DFT-HSE06 run on non-crystalline Si2N2O, Sc on the Si site, mean over sites (remark: this method missed its lab check in oxides; a learned potential made the glass; only 3 of 6 sites gave a value) finished: vertical (Franck–Condon) 0 → -1 transition level above the VBM = 1.89 eV, vertical trap depth below the conduction band edge for q = 0 → -1 = 2.96 eV
N12 run on trigonal Sn2HfO6 (#162), +1.2% uniaxial strain along [0001] finished: static dielectric constant κ = 17.2
r²SCAN+rVV10 run on triclinic Ag3Cr(NH3)6(CN)6·2H2O (#2) finished: square root of the a-axis mean-square displacement of C at 298 K = 0.180 Å, rms vibrational amplitude of C in the b direction at 298 K = 0.195 Å, root mean square atomic displacement (C, ∥ c, 298 K) = 0.181 Å, square root of the a-axis mean-square displacement of O at 298 K = 0.213 Å, rms vibrational amplitude of O in the b direction at 298 K = 0.176 Å, root mean square atomic displacement (O, ∥ c, 298 K) = 0.194 Å
r²SCAN+rVV10 run on V2MoS6 (P63/mmc) finished: mean atomic volume = 17.8 Å3/atom
r²SCAN+rVV10 run on tetragonal ordered Hg0.2Cd0.8Te (001) (#119) finished: surface formation energy = 0.23 J m-2
r²SCAN+rVV10 run on triclinic C30H24N4 (#2) finished: convex hull distance ΔE_hull = 177 meV atom⁻¹, cohesive energy Ec = 5.27 eV atom⁻¹, calculated density = 1.33 g/cm3
LAK run on orthorhombic tellurium(IV) oxide (#46) finished: average electron effective mass = 0.58 mₑ
DFT-r2SCAN run on tetragonal Ga2Hf2Sc (#127) finished: magnitude of the Hf quadrupole coupling constant = 763 MHz, highest NQR transition frequency for Hf = 163 MHz, EFG Vzz (Ga) = -2.65 ×10²¹ V/m², η of the EFG at Ga = 0.55, magnitude of the Ga quadrupole coupling constant = 10.9 MHz, highest NQR transition frequency for Ga = 5.74 MHz